According to DFT-r2SCAN, RuBiO4 [P21/c] (remark: not an altermagnet) has a current spin polarization along the optimal direction of 0.00 %, a maximal altermagnetic spin-splitting energy of 0.00 eV and an average altermagnetic (AM) splitting of opposite-spin bands of 0.000 eV.